Computed values

KNaSe3 [Cmc21] was studied in r2SCAN (remark: the crystal is unstable), where its reaction energy ΔE_rxn for decomposition releasing Se(s) equals -0.12 eV per Se atom.